{"compound": "SrPdAgAs2", "space_group": "P4/nmm", "method": "DFT (r2SCAN)", "plasma frequency [eV]": 3.63, "rms Fermi velocity [×10⁵ m/s]": 6.22, "resistivity times mean free path [×10⁻¹⁶ Ω m²]": 24.2, "lowest plasma frequency [eV]": 2.42, "highest plasma frequency [eV]": 4.10, "resistivity times mean free path along best axis [×10⁻¹⁶ Ω m²]": 19.2}
{"compound": "Mg₆PdCu₂", "space_group": "Immm", "method": "DFT (r2SCAN)", "plasma frequency [eV]": 5.16, "rms Fermi velocity [×10⁵ m/s]": 6.86, "resistivity times mean free path [×10⁻¹⁶ Ω m²]": 13.8, "lowest plasma frequency [eV]": 4.86, "highest plasma frequency [eV]": 5.32, "resistivity times mean free path along best axis [×10⁻¹⁶ Ω m²]": 13.2}
{"compound": "BaPdInSn2", "space_group": "I4mm", "method": "DFT (r2SCAN)", "plasma frequency [eV]": 3.96, "rms Fermi velocity [×10⁵ m/s]": 7.13, "resistivity times mean free path [×10⁻¹⁶ Ω m²]": 23.5, "lowest plasma frequency [eV]": 3.89, "highest plasma frequency [eV]": 4.10, "resistivity times mean free path along best axis [×10⁻¹⁶ Ω m²]": 22.0}
{"compound": "ScHfRhGa", "space_group": "P4mm", "method": "DFT (r2SCAN)", "plasma frequency [eV]": 4.17, "rms Fermi velocity [×10⁵ m/s]": 4.91, "resistivity times mean free path [×10⁻¹⁶ Ω m²]": 14.4, "lowest plasma frequency [eV]": 4.07, "highest plasma frequency [eV]": 4.22, "resistivity times mean free path along best axis [×10⁻¹⁶ Ω m²]": 13.9}
{"compound": "CaPtAl4", "space_group": "Pmma", "method": "DFT (r2SCAN)", "plasma frequency [eV]": 3.13, "rms Fermi velocity [×10⁵ m/s]": 5.85, "resistivity times mean free path [×10⁻¹⁶ Ω m²]": 32.9, "lowest plasma frequency [eV]": 2.92, "highest plasma frequency [eV]": 3.37, "resistivity times mean free path along best axis [×10⁻¹⁶ Ω m²]": 29.7}
{"compound": "Y3MgAgAu2Al2", "space_group": "Amm2", "method": "DFT (r2SCAN)", "plasma frequency [eV]": 3.76, "rms Fermi velocity [×10⁵ m/s]": 4.60, "resistivity times mean free path [×10⁻¹⁶ Ω m²]": 17.6, "lowest plasma frequency [eV]": 2.40, "highest plasma frequency [eV]": 5.43, "resistivity times mean free path along best axis [×10⁻¹⁶ Ω m²]": 8.83}
{"compound": "CaAlC", "space_group": "R-3m", "method": "r2SCAN+rVV10", "plasma frequency [eV]": 2.31, "rms Fermi velocity [×10⁵ m/s]": 3.70, "resistivity times mean free path [×10⁻¹⁶ Ω m²]": 35.4, "lowest plasma frequency [eV]": 1.02, "highest plasma frequency [eV]": 2.74, "resistivity times mean free path along best axis [×10⁻¹⁶ Ω m²]": 25.5}
{"compound": "LaCu3Pd4O12", "space_group": "Im-3", "method": "r2SCAN+U", "plasma frequency [eV]": 2.13, "rms Fermi velocity [×10⁵ m/s]": 2.76, "resistivity times mean free path [×10⁻¹⁶ Ω m²]": 33.3, "spin polarisation of current [%]": 26}
{"compound": "Y₈RhCu₂", "space_group": "C2/m", "method": "DFT (r2SCAN)", "plasma frequency [eV]": 1.87, "rms Fermi velocity [×10⁵ m/s]": 2.25, "resistivity times mean free path [×10⁻¹⁶ Ω m²]": 33.6, "lowest plasma frequency [eV]": 1.70, "highest plasma frequency [eV]": 2.04, "resistivity times mean free path along best axis [×10⁻¹⁶ Ω m²]": 27.7}
{"compound": "K₃BaCe₂O₆", "space_group": "C2/m", "method": "r2SCAN+U", "plasma frequency [eV]": 0.22, "rms Fermi velocity [×10⁵ m/s]": 0.20, "resistivity times mean free path [×10⁻¹⁶ Ω m²]": 222, "lowest plasma frequency [eV]": 0.06, "highest plasma frequency [eV]": 0.26, "resistivity times mean free path along best axis [×10⁻¹⁶ Ω m²]": 153}
{"compound": "AuP₂", "space_group": "Cmmm", "method": "DFT (r2SCAN)", "plasma frequency [eV]": 6.20, "rms Fermi velocity [×10⁵ m/s]": 8.62, "resistivity times mean free path [×10⁻¹⁶ Ω m²]": 11.8, "lowest plasma frequency [eV]": 4.20, "highest plasma frequency [eV]": 7.51, "resistivity times mean free path along best axis [×10⁻¹⁶ Ω m²]": 8.50}
{"compound": "Ag₂Au₂Zn₅", "space_group": "C2/m", "method": "DFT (r2SCAN)", "plasma frequency [eV]": 7.01, "rms Fermi velocity [×10⁵ m/s]": 10.9, "resistivity times mean free path [×10⁻¹⁶ Ω m²]": 11.7, "lowest plasma frequency [eV]": 6.49, "highest plasma frequency [eV]": 7.71, "resistivity times mean free path along best axis [×10⁻¹⁶ Ω m²]": 10.2}
{"compound": "Cu₃NiO₆", "space_group": "Cmmm", "method": "r2SCAN+U", "plasma frequency [eV]": 2.20, "rms Fermi velocity [×10⁵ m/s]": 3.15, "resistivity times mean free path [×10⁻¹⁶ Ω m²]": 33.8, "lowest plasma frequency [eV]": 1.47, "highest plasma frequency [eV]": 3.17, "resistivity times mean free path along best axis [×10⁻¹⁶ Ω m²]": 17.4}
{"compound": "Ba2Ga3Al4Si", "space_group": "P-4m2", "method": "DFT (r2SCAN)", "plasma frequency [eV]": 4.56, "rms Fermi velocity [×10⁵ m/s]": 8.66, "resistivity times mean free path [×10⁻¹⁶ Ω m²]": 22.4, "lowest plasma frequency [eV]": 1.67, "highest plasma frequency [eV]": 5.46, "resistivity times mean free path along best axis [×10⁻¹⁶ Ω m²]": 16.1}
{"compound": "Mg₆IrIn₂", "space_group": "P-62m", "method": "DFT (r2SCAN)", "plasma frequency [eV]": 4.83, "rms Fermi velocity [×10⁵ m/s]": 8.13, "resistivity times mean free path [×10⁻¹⁶ Ω m²]": 18.3, "lowest plasma frequency [eV]": 4.66, "highest plasma frequency [eV]": 5.13, "resistivity times mean free path along best axis [×10⁻¹⁶ Ω m²]": 16.4}
{"compound": "Tb₂BiO₂", "space_group": "I4/mmm", "method": "DFT (r2SCAN)", "plasma frequency [eV]": 4.75, "rms Fermi velocity [×10⁵ m/s]": 12.2, "resistivity times mean free path [×10⁻¹⁶ Ω m²]": 26.5, "lowest plasma frequency [eV]": 0.28, "highest plasma frequency [eV]": 5.82, "resistivity times mean free path along best axis [×10⁻¹⁶ Ω m²]": 17.7}
{"compound": "Ti₅TaN₆", "space_group": "C2/m", "method": "DFT (r2SCAN)", "plasma frequency [eV]": 7.57, "rms Fermi velocity [×10⁵ m/s]": 7.13, "resistivity times mean free path [×10⁻¹⁶ Ω m²]": 6.36, "lowest plasma frequency [eV]": 7.37, "highest plasma frequency [eV]": 7.74, "resistivity times mean free path along best axis [×10⁻¹⁶ Ω m²]": 6.11}
{"compound": "Ba₄MgIn₂", "space_group": "R-3m", "method": "DFT (r2SCAN)", "plasma frequency [eV]": 1.87, "rms Fermi velocity [×10⁵ m/s]": 2.45, "resistivity times mean free path [×10⁻¹⁶ Ω m²]": 36.8, "lowest plasma frequency [eV]": 1.73, "highest plasma frequency [eV]": 1.94, "resistivity times mean free path along best axis [×10⁻¹⁶ Ω m²]": 34.5}
{"compound": "La₆Al₂Sn", "space_group": "Immm", "method": "DFT (r2SCAN)", "plasma frequency [eV]": 1.43, "rms Fermi velocity [×10⁵ m/s]": 1.75, "resistivity times mean free path [×10⁻¹⁶ Ω m²]": 46.2, "lowest plasma frequency [eV]": 1.20, "highest plasma frequency [eV]": 1.60, "resistivity times mean free path along best axis [×10⁻¹⁶ Ω m²]": 38.8}
{"compound": "Li5ScSn6", "space_group": "P2/m", "method": "DFT (r2SCAN)", "plasma frequency [eV]": 5.02, "rms Fermi velocity [×10⁵ m/s]": 8.31, "resistivity times mean free path [×10⁻¹⁶ Ω m²]": 17.3, "lowest plasma frequency [eV]": 4.35, "highest plasma frequency [eV]": 5.68, "resistivity times mean free path along best axis [×10⁻¹⁶ Ω m²]": 14.3}
{"compound": "Ho₂PdGe₆", "space_group": "Amm2", "method": "DFT (r2SCAN)", "plasma frequency [eV]": 4.12, "rms Fermi velocity [×10⁵ m/s]": 7.55, "resistivity times mean free path [×10⁻¹⁶ Ω m²]": 23.8, "lowest plasma frequency [eV]": 2.45, "highest plasma frequency [eV]": 4.99, "resistivity times mean free path along best axis [×10⁻¹⁶ Ω m²]": 16.8}
{"compound": "La₃Ga₈", "space_group": "Immm", "method": "DFT (r2SCAN)", "plasma frequency [eV]": 2.82, "rms Fermi velocity [×10⁵ m/s]": 4.91, "resistivity times mean free path [×10⁻¹⁶ Ω m²]": 32.2, "lowest plasma frequency [eV]": 2.50, "highest plasma frequency [eV]": 3.35, "resistivity times mean free path along best axis [×10⁻¹⁶ Ω m²]": 23.5}
{"compound": "VMoAl", "space_group": "Cmcm", "method": "DFT (r2SCAN)", "plasma frequency [eV]": 4.63, "rms Fermi velocity [×10⁵ m/s]": 5.29, "resistivity times mean free path [×10⁻¹⁶ Ω m²]": 12.6, "lowest plasma frequency [eV]": 3.73, "highest plasma frequency [eV]": 5.84, "resistivity times mean free path along best axis [×10⁻¹⁶ Ω m²]": 8.37}
{"compound": "Sc₃Ag₈", "space_group": "C2/m", "method": "DFT (r2SCAN)", "plasma frequency [eV]": 3.67, "rms Fermi velocity [×10⁵ m/s]": 4.48, "resistivity times mean free path [×10⁻¹⁶ Ω m²]": 18.3, "lowest plasma frequency [eV]": 2.55, "highest plasma frequency [eV]": 4.34, "resistivity times mean free path along best axis [×10⁻¹⁶ Ω m²]": 13.1}